First-principles data

[r2SCAN+rVV10] C14H15FN4O4 (#2): electron band mass = 10.00 mₑ
[r2SCAN+rVV10] C5H9N2O4P (#4): electron band mass = 8.90 mₑ